{"formula": "NbPS", "sg": "Immm, no. 71", "xc": "DFT (r2SCAN)", "unscreened plasma energy of the conduction electrons [eV]": 2.75, "minimum unscreened plasma energy over polarizations [eV]": 1.74, "lowest plasmon energy [eV]": 21.23, "solar-weighted absorptance of an optically thick sample [%]": 55, "visible light transmittance of a 10 nm film [%]": 29, "bandwidth of hyperbolic dispersion [eV]": 0.16}
{"formula": "Sr₄CaB₃N₆", "sg": "Im3̄m, no. 229", "xc": "DFT (r2SCAN)", "unscreened plasma energy of the conduction electrons [eV]": 1.97, "lowest plasmon energy [eV]": 1.24, "width of the transparent region above the plasmon frequency [eV]": 0.00, "solar-weighted absorptance of an optically thick sample [%]": 79, "visible light transmittance of a 10 nm film [%]": 94, "avg. Im ε_inter for λ from 800 to 2500 nm": 3.6}
{"formula": "La3Rh8Au", "sg": "R-3m", "xc": "DFT (r2SCAN)", "unscreened plasma energy of the conduction electrons [eV]": 3.43, "minimum unscreened plasma energy over polarizations [eV]": 2.31, "lowest plasmon energy [eV]": 10.46, "plasmonic figure of merit −ε′/ε″ at 633 nm": 0.36, "solar-weighted absorptance of an optically thick sample [%]": 36, "visible light transmittance of a 10 nm film [%]": 19}
{"formula": "BaAg₃Ge", "sg": "I4mm, no. 107", "xc": "DFT (r2SCAN)", "unscreened plasma energy of the conduction electrons [eV]": 3.43, "minimum unscreened plasma energy over polarizations [eV]": 3.21, "lowest plasmon energy [eV]": 9.98, "plasmonic figure of merit −ε′/ε″ at 633 nm": 0.05, "solar-weighted absorptance of an optically thick sample [%]": 45, "visible light transmittance of a 10 nm film [%]": 24}
{"formula": "SrPt₃P", "sg": "P4mm, no. 99", "xc": "DFT (r2SCAN)", "unscreened plasma energy of the conduction electrons [eV]": 4.72, "minimum unscreened plasma energy over polarizations [eV]": 4.20, "lowest plasmon energy [eV]": 14.88, "plasmonic figure of merit −ε′/ε″ at 633 nm": 0.19, "solar-weighted absorptance of an optically thick sample [%]": 41, "visible light transmittance of a 10 nm film [%]": 26}
{"formula": "MgWPd₆", "sg": "P4/mmm, no. 123", "xc": "DFT (r2SCAN)", "unscreened plasma energy of the conduction electrons [eV]": 2.40, "minimum unscreened plasma energy over polarizations [eV]": 1.73, "solar-weighted absorptance of an optically thick sample [%]": 37, "visible light transmittance of a 10 nm film [%]": 12, "avg. Im ε_inter for λ from 800 to 2500 nm": 47}
{"formula": "Ti₅RuPd₄", "sg": "P4/mmm, no. 123", "xc": "DFT (r2SCAN)", "unscreened plasma energy of the conduction electrons [eV]": 3.77, "minimum unscreened plasma energy over polarizations [eV]": 1.98, "lowest plasmon energy [eV]": 11.12, "solar-weighted absorptance of an optically thick sample [%]": 41, "visible light transmittance of a 10 nm film [%]": 28, "bandwidth of hyperbolic dispersion [eV]": 0.00}
{"formula": "Ca3InO", "sg": "Pm-3m", "xc": "DFT (r2SCAN)", "unscreened plasma energy of the conduction electrons [eV]": 3.78, "lowest plasmon energy [eV]": 1.30, "width of the transparent region above the plasmon frequency [eV]": 0.00, "solar-weighted absorptance of an optically thick sample [%]": 61, "visible light transmittance of a 10 nm film [%]": 56, "avg. Im ε_inter for λ from 800 to 2500 nm": 1.4}
{"formula": "Zr₉O₂N₄", "sg": "P3̄c1, no. 165", "xc": "DFT (r2SCAN)", "unscreened plasma energy of the conduction electrons [eV]": 2.72, "minimum unscreened plasma energy over polarizations [eV]": 2.51, "lowest plasmon energy [eV]": 13.90, "solar-weighted absorptance of an optically thick sample [%]": 49, "visible light transmittance of a 10 nm film [%]": 33, "bandwidth of hyperbolic dispersion [eV]": 0.00}
{"formula": "ScMgCo4B4", "sg": "P4/mmm", "xc": "DFT (r2SCAN)", "unscreened plasma energy of the conduction electrons [eV]": 3.57, "lowest plasmon energy [eV]": 20.14, "solar-weighted absorptance of an optically thick sample [%]": 44, "visible light transmittance of a 10 nm film [%]": 24, "bandwidth of hyperbolic dispersion [eV]": 0.00, "avg. Im ε_inter for λ from 800 to 2500 nm": 34}
{"formula": "Nb3C2", "sg": "P-3m1", "xc": "DFT (r2SCAN)", "unscreened plasma energy of the conduction electrons [eV]": 2.61, "minimum unscreened plasma energy over polarizations [eV]": 1.30, "lowest plasmon energy [eV]": 22.42, "solar-weighted absorptance of an optically thick sample [%]": 42, "visible light transmittance of a 10 nm film [%]": 18, "bandwidth of hyperbolic dispersion [eV]": 0.00}
{"formula": "Ta2MoCo9", "sg": "P4/mmm", "xc": "DFT (r2SCAN)", "unscreened plasma energy of the conduction electrons [eV]": 3.51, "minimum unscreened plasma energy over polarizations [eV]": 3.19, "lowest plasmon energy [eV]": 10.53, "solar-weighted absorptance of an optically thick sample [%]": 37, "visible light transmittance of a 10 nm film [%]": 8, "bandwidth of hyperbolic dispersion [eV]": 0.00}
{"formula": "LaPd₄In₂Ga", "sg": "R3̄m, no. 166", "xc": "DFT (r2SCAN)", "unscreened plasma energy of the conduction electrons [eV]": 5.22, "minimum unscreened plasma energy over polarizations [eV]": 3.65, "lowest plasmon energy [eV]": 11.66, "plasmonic figure of merit −ε′/ε″ at 633 nm": 1.0, "solar-weighted absorptance of an optically thick sample [%]": 34, "visible light transmittance of a 10 nm film [%]": 47}
{"formula": "Ta₂W", "sg": "I4/mmm, no. 139", "xc": "DFT (r2SCAN)", "unscreened plasma energy of the conduction electrons [eV]": 7.03, "minimum unscreened plasma energy over polarizations [eV]": 5.94, "lowest plasmon energy [eV]": 23.47, "solar-weighted absorptance of an optically thick sample [%]": 37, "visible light transmittance of a 10 nm film [%]": 24, "bandwidth of hyperbolic dispersion [eV]": 0.00}
{"formula": "Y₃Mg₃PtCuAu", "sg": "P6̄, no. 174", "xc": "DFT (r2SCAN)", "unscreened plasma energy of the conduction electrons [eV]": 3.97, "minimum unscreened plasma energy over polarizations [eV]": 3.37, "lowest plasmon energy [eV]": 12.45, "plasmonic figure of merit −ε′/ε″ at 633 nm": 0.48, "solar-weighted absorptance of an optically thick sample [%]": 35, "visible light transmittance of a 10 nm film [%]": 28}
{"formula": "TaIrB", "sg": "Pmma, no. 51", "xc": "DFT (r2SCAN)", "unscreened plasma energy of the conduction electrons [eV]": 3.13, "minimum unscreened plasma energy over polarizations [eV]": 1.76, "solar-weighted absorptance of an optically thick sample [%]": 44, "visible light transmittance of a 10 nm film [%]": 20, "bandwidth of hyperbolic dispersion [eV]": 0.00, "avg. Im ε_inter for λ from 800 to 2500 nm": 36}
{"formula": "Zr₆IrIn₂", "sg": "P6̄2m, no. 189", "xc": "DFT (r2SCAN)", "unscreened plasma energy of the conduction electrons [eV]": 3.42, "minimum unscreened plasma energy over polarizations [eV]": 2.12, "lowest plasmon energy [eV]": 15.31, "solar-weighted absorptance of an optically thick sample [%]": 45, "visible light transmittance of a 10 nm film [%]": 25, "bandwidth of hyperbolic dispersion [eV]": 0.00}
{"formula": "Y₂Mg₃Ag₄", "sg": "P3̄m1, no. 164", "xc": "DFT (r2SCAN)", "unscreened plasma energy of the conduction electrons [eV]": 4.49, "minimum unscreened plasma energy over polarizations [eV]": 4.38, "lowest plasmon energy [eV]": 11.21, "plasmonic figure of merit −ε′/ε″ at 633 nm": 0.97, "solar-weighted absorptance of an optically thick sample [%]": 34, "visible light transmittance of a 10 nm film [%]": 45}
{"formula": "Pd₄In₃Al", "sg": "R3, no. 146", "xc": "DFT (r2SCAN)", "unscreened plasma energy of the conduction electrons [eV]": 5.02, "lowest plasmon energy [eV]": 12.15, "plasmonic figure of merit −ε′/ε″ at 633 nm": 0.22, "solar-weighted absorptance of an optically thick sample [%]": 38, "visible light transmittance of a 10 nm film [%]": 24, "bandwidth of hyperbolic dispersion [eV]": 0.00}
{"formula": "Ru₂TiGa", "sg": "P4/mmm, no. 123", "xc": "DFT (r2SCAN)", "unscreened plasma energy of the conduction electrons [eV]": 4.98, "minimum unscreened plasma energy over polarizations [eV]": 4.42, "lowest plasmon energy [eV]": 13.28, "solar-weighted absorptance of an optically thick sample [%]": 46, "visible light transmittance of a 10 nm film [%]": 14, "bandwidth of hyperbolic dispersion [eV]": 0.00}
{"formula": "Ta3PtN", "sg": "Cmcm", "xc": "DFT (r2SCAN)", "unscreened plasma energy of the conduction electrons [eV]": 3.45, "minimum unscreened plasma energy over polarizations [eV]": 2.98, "lowest plasmon energy [eV]": 20.94, "solar-weighted absorptance of an optically thick sample [%]": 41, "visible light transmittance of a 10 nm film [%]": 18, "bandwidth of hyperbolic dispersion [eV]": 0.00}
{"formula": "Rh₃Ir₂", "sg": "P2₁/m, no. 11", "xc": "DFT (r2SCAN)", "unscreened plasma energy of the conduction electrons [eV]": 8.40, "minimum unscreened plasma energy over polarizations [eV]": 8.27, "lowest plasmon energy [eV]": 9.00, "plasmonic figure of merit −ε′/ε″ at 633 nm": 0.89, "solar-weighted absorptance of an optically thick sample [%]": 18, "visible light transmittance of a 10 nm film [%]": 9}
{"formula": "Ti₂TaMo", "sg": "F4̄3m, no. 216", "xc": "DFT (r2SCAN)", "unscreened plasma energy of the conduction electrons [eV]": 6.16, "lowest plasmon energy [eV]": 10.16, "plasmonic figure of merit −ε′/ε″ at 633 nm": 0.04, "solar-weighted absorptance of an optically thick sample [%]": 40, "visible light transmittance of a 10 nm film [%]": 24, "avg. Im ε_inter for λ from 800 to 2500 nm": 29}
{"formula": "Ba₃Pt₈In", "sg": "R3m, no. 160", "xc": "DFT (r2SCAN)", "unscreened plasma energy of the conduction electrons [eV]": 3.16, "minimum unscreened plasma energy over polarizations [eV]": 3.06, "lowest plasmon energy [eV]": 11.70, "solar-weighted absorptance of an optically thick sample [%]": 46, "visible light transmittance of a 10 nm film [%]": 20, "bandwidth of hyperbolic dispersion [eV]": 0.00}